DFT results

crystal & space group & functional & energy above the convex hull [meV atom⁻¹] & atomisation energy per atom [eV/atom] & mass density [g/cm3] & formation energy per atom including spin-orbit coupling [eV/atom] \\
\hline
BiSbS3 & Pnma, #62 & r2SCAN+rVV10 & 2 & 3.30 & 5.72 & -0.318 \\